Calculated properties

We ran r²SCAN+rVV10 on tetragonal BaPbI (P4/nmm) and found that its width of the transparency window above the lowest plasmon is 0.00 eV, its energy width of the hyperbolic regime is 1.83 eV, its C* (CIE L*C*h) is 27, its CIE L* is 69, its a* is 14 and its b* is 24.
When orthorhombic CaPtGa (Pnma) is calculated with r2SCAN, the width of the transparency window above the lowest plasmon is 0.00 eV, the energy width of the hyperbolic regime is 0.00 eV, the CIE L* is 78 and the plasma energy (minimum over polarisation directions) is 3.43 eV.
When tetragonal YB2C2 (P4/mbm) is calculated with r²SCAN+rVV10, the width of the transparency window above the lowest plasmon is 0.00 eV, the energy width of the hyperbolic regime is 0.13 eV, the C* (CIE L*C*h) is 19, the CIE L* is 58, the a* is 17 and the b* is 9.
We ran r²SCAN+rVV10 on Sc2NBr2 (P-3m1) and found that its width of the transparency window above the lowest plasmon is 0.00 eV, its energy width of the hyperbolic regime is 0.74 eV, its C* (CIE L*C*h) is 14, its CIE L* is 47, its a* is -2 and its b* is -13.
We ran r²SCAN+rVV10 on cubic Li2MgBi (Fm-3m) and found that its width of the transparency window above the lowest plasmon is 0.00 eV, its energy width of the hyperbolic regime is 0.00 eV, its C* (CIE L*C*h) is 10, its CIE L* is 74, its a* is -5 and its b* is -9.
When cubic MgPdSi (F-43m) is calculated with r2SCAN, the width of the transparency window above the lowest plasmon is 0.00 eV, the energy width of the hyperbolic regime is 0.00 eV, the C* (CIE L*C*h) is 25, the CIE L* is 94, the a* is -7 and the b* is 24.
We ran r2SCAN on tetragonal Li3MgPd2Ge2 (I-42d) and found that its width of the transparency window above the lowest plasmon is 0.00 eV, its energy width of the hyperbolic regime is 0.00 eV, its C* (CIE L*C*h) is 72, its CIE L* is 85, its a* is 3 and its b* is 72.